When triclinic ZnMn₂GaO₆ [P1] (T = 600 K) is calculated with r²SCAN+U, the size of cubic forces relative to harmonic forces in per cent for classical thermal motion is 21, the percentage of the inverse lifetime of heat-carrying phonons due to four-phonon collisions is 11 and the percentage of κ_lat carried by phonon coherences is 15.
We ran r²SCAN+rVV10 on spinel ZnFe₂O₄ [Fd-3m] and found that its spin contribution to the Fe magnetic moment is 3.89 Bohr magnetons and its spin contribution to the O magnetic moment is 0.10 Bohr magnetons. Measurements on it find an ordered moment of 4 μB (spinel, for Fe, extrapolated to 0 K).